DFT-r2SCAN gives monoclinic TmTbK2O4 in P2/m, no. 10 (remark: 4f levels left out) a distance to the convex hull of 4 meV per atom and a ρ of 6.18 g cm⁻³.
DFT-r2SCAN predicts that rhombohedral Mg3TeO6 in R-3, no. 148 has a distance to the convex hull of 0.0 meV per atom, a cohesion energy of 4.78 eV atom⁻¹, a ρ of 4.47 g cm⁻³ and a formation energy per atom including spin-orbit coupling of -2.329 eV atom⁻¹. In the lab, it shows a density of 4.45 g/cm³ (single crystal, X-ray density, X-ray diffraction).
r2SCAN+rVV10 gives Cs3BiU2Se9 in P-3m1 a distance to the convex hull of 90 meV per atom, a cohesion energy of 3.90 eV atom⁻¹, a ρ of 6.07 g cm⁻³ and a formation energy per atom including spin-orbit coupling of -1.150 eV atom⁻¹.
r2SCAN+rVV10 gives triclinic C14H34N4O4 in P-1, no. 2 a distance to the convex hull of 57 meV per atom, a cohesion energy of 4.25 eV atom⁻¹ and a ρ of 1.27 g cm⁻³.